We ran r2SCAN meta-GGA on GeLa6Zn5 (Cmmm, No. 65) and found that its unit-cell volume is 635.8 Å³ and its number of atoms in the cell is 24.